Cs2GaTeI3 (Amm2) by r²SCAN+rVV10 → volume of the conventional unit cell 608.3 Å³, number of formula units Z 2
antiferrodistortive SrTiO3 by AM05 → conventional cell volume (Z = 4) 237.0 Å³
Li-Mg-Pb compound Li2MgPb (Fm-3m) by PET-MAD-S 1.6 (machine-learned potential) → volume of the conventional unit cell 309.5 Å³, number of formula units Z 4
MgCdZnTe3 (P3m1) by MACE-MPA-0+D3(BJ) (machine-learned potential) → cell volume V 193.5 Å³, number of atoms in the cell 6
AgAsO2 (C2) by r2SCAN → unit cell volume (Z = 4) 267.0 Å³
nickel palladium phosphide (NiPdP) (P-62m) by PET-OMat-S (machine-learned potential) → unit-cell volume 117.5 Å³, number of formula units Z 3, volume per atom 13.06 Å³
zirconium chromium nitride (ZrCrN2) (P4/mmm) by r2SCAN → cell volume (4 atoms) 43.59 Å³
B19 NbPt by r²SCAN-L → volume of the conventional unit cell 65.80 Å³, number of formula units Z 2
La2Pd4Ga3Si (P-4m2) by MS-PBEl → cell volume (Z = 1) 191.8 Å³
ScRh3 (Pm-3m) by HSE06 → unit-cell volume (4 atoms) 58.64 Å³, volume per atom 14.66 Å³
Sr2Sn3Bi3 (P-62m) by r²SCAN+rVV10 → volume of the conventional unit cell 260.0 Å³, number of atoms in the cell 8, volume per atom 32.50 Å³
potassium titanium tantalum oxide (K3Ti2TaO8) (P-3m1) by r2SCAN → unit-cell volume (14 atoms) 216.9 Å³